Within PET-OMat-S (machine-learned potential), rutile iron difluoride is found to have a volume of the unit cell (6 atoms) of 76.77 Å³ and a volume per atom of 12.80 Å³.

Within PBEsol, VRu2Ga [P4/mmm, no. 123] is found to have a volume of the unit cell (4 atoms) of 53.06 Å³.

Within MACE-MPA-0 (machine-learned potential), SiGe [Iba2, no. 45] is found to have a volume of the unit cell of 317.3 Å³ and a number of formula units Z of 8.

SiGe3O8 [P21212, no. 18] was studied in PBEsol, where its volume of the unit cell (24 atoms) equals 354.2 Å³.

Within r2SCAN, Sc8O6N [Fm-3m] is found to have a volume of the unit cell of 713.4 Å³, a number of formula units Z of 4 and a volume per atom of 11.89 Å³.

Na2LiSbCl6 [R3, no. 146] was studied in r2SCAN+rVV10, where its volume of the unit cell (hexagonal axes, 30 atoms) equals 721.2 Å³.

NiPtAs4 [P21/c, no. 14] was studied in PW91, where its volume of the unit cell equals 210.5 Å³ and its number of atoms in the cell equals 12.

SrIn2I4 [C2/m, no. 12] was studied in r2SCAN+SOC, where its volume of the unit cell equals 620.9 Å³ and its number of formula units Z equals 2.

ZnY6SiN8 [Pm] was studied in PBEsol, where its volume of the unit cell (16 atoms) equals 247.8 Å³ and its volume per atom equals 15.49 Å³.

Within r2SCAN+rVV10, La3CI5 [P-1, no. 2] is found to have a volume of the unit cell of 676.3 Å³ and a number of formula units Z of 2.

TiCrN2 [C2/m, no. 12] was studied in PBEsol, where its volume of the unit cell (Z = 2) equals 70.73 Å³.

tetragonal silver tetraiodocadmate [I-42m, no. 121] was studied in PBEsol, where its volume of the unit cell (Z = 2) equals 505.9 Å³.

Within r2SCAN+rVV10, Cs2MgCdP2 [P-4m2] is found to have a volume of the unit cell of 172.0 Å³ and a number of formula units Z of 1.

Within PET-OMat-S (machine-learned potential), V6RuCo [Pm-3] is found to have a volume of the unit cell of 104.8 Å³ and a number of atoms in the cell of 8.

V2PdPt9 [P4/mmm, no. 123] was studied in r2SCAN, where its volume of the unit cell equals 178.4 Å³ and its number of atoms in the cell equals 12.

KZn2F5 [Cmmm, no. 65] was studied in r2SCAN, where its volume of the unit cell (16 atoms) equals 205.0 Å³.